First-principles data

At the r2SCAN+rVV10 level, Rb<sub>2</sub>MgPu<sub>2</sub>S<sub>6</sub> [C2/m] shows a magnetisation of 0.30 T.
According to DFT (r2SCAN), Ca6GaAl2 [Immm] has a magnetisation of 0.039 T and a spin polarisation at Fermi level of 32 %.
At the DFT (r2SCAN) level, KGdBeF<sub>6</sub> [P2<sub>1</sub>/m] shows a magnetisation of 0.67 T.
According to DFT (r2SCAN), MnFe<sub>5</sub>Rh<sub>6</sub> [Cmmm] has a magnetisation of 1.95 T and a spin polarisation at Fermi level of -67 %.
According to r2SCAN+U, Fe<sub>7</sub>O<sub>8</sub> [P-1] has a magnetisation of 0.29 T.
According to DFT (r2SCAN), CaNpS<sub>3</sub> [Pnma] has a magnetisation of 0.31 T.
At the DFT (r2SCAN) level, CoNi<sub>4</sub>Pt<sub>3</sub> [C2/m] shows a magnetisation of 0.70 T and a spin polarisation at Fermi level of -58 %.
At the r2SCAN+U level, RaFeF<sub>6</sub> [C2/m] shows a magnetisation of 0.39 T.
According to DFT (r2SCAN), Chevrel-phase KMo<sub>6</sub>S<sub>8</sub> has a magnetisation of 0.053 T and a spin polarisation at Fermi level of 39 %.
At the DFT (r2SCAN) level, Co<sub>5</sub>RhPt<sub>2</sub> [I4mm] shows a magnetisation of 1.37 T and a spin polarisation at Fermi level of -53 %.
At the r2SCAN+rVV10 level, Rb3Ac2USe6 [C2/m] shows a magnetisation of 0.084 T.
According to r2SCAN+U, MgFeCr<sub>4</sub>O<sub>8</sub> [Cm] has a magnetisation of 0.16 T.